crystal  space group  functional  remark  magnetic moment per formula unit [μB]
Ag3AsSe4  I-43m, No. 217  r2SCAN  -  0.00
Ru2VSi  P42/mmc, No. 131  r2SCAN  another spin order may be lower  0.90
NiSi2  Fm-3m  r2SCAN  -  0.00
CSe2  Cmce, No. 64  HSE06+D3  -  0.00
Cr4Cu3YO12  Im-3, No. 204  r2SCAN+rVV10  -  0.00
SnLi  P2/m, No. 10  r2SCAN  -  0.00
NiPt2Mg  I4/mmm, No. 139  HSE06  -  1.60
VTe3  P21/m, No. 11  r2SCAN+rVV10  other calculations of this phase find no net moment  0.85
double perovskite NaCs2SbCl6  -  PBE  -  0.00
Ga2S3  R-3c, No. 167  HSE06  -  0.00
MnLi6Se4  P63mc, No. 186  r2SCAN  -  0.00
Cs3CoO3I  P21  r2SCAN+U+rVV10  -  0.00
RbLiPuBr5  C2/c  r2SCAN+U  -  5.00
CsAlSi2As4  P2  r2SCAN  -  0.00
Bi2In2Pd3Co3  Pmm2, No. 25  PBE+rVV10L  another spin order may be lower  2.56
AlBiLuTe3  P-3m1, No. 164  optB88-vdW  -  0.00
AuCa2Sb  Fm-3m, No. 225  PBE  -  0.00
Cr3Au9B5  Amm2  PBE  another spin order may be lower  1.89
KCdCrBr6  P312  PBEsol  another spin order may be lower  3.00
Ag3Ni2PtO6  C2/m, No. 12  PBEsol  -  3.00
KBiHfS4  P21/m  r2SCAN+rVV10  -  0.00
AuLaSb2  P4/nmm, No. 129  r2SCAN+rVV10  -  0.00
Pb8In15SbO40  Cm  r2SCAN  -  0.00
Fe3Ni12Zn  P4/mmm  r2SCAN  -  17.08
FeCaIO6  P312, No. 149  r2SCAN  -  0.00
Sb2H3P3O9  P-1, No. 2  r2SCAN+rVV10  -  0.00
NaSbTe2  R-3m, No. 166  r2SCAN+rVV10  -  0.00
AlNi2NaO6  C2/m, No. 12  r2SCAN  -  0.00
ScThSi  I4/mmm, No. 139  r2SCAN  -  0.7
Ni2Pt3CoFe2  Cmmm, No. 65  r2SCAN  another spin order may be lower  11.13
AlSc3N  Pm-3m, No. 221  r2SCAN+rVV10  -  0.00
Al2InVBa2S8  P-42m, No. 111  r2SCAN+rVV10  another spin order may be lower  2.00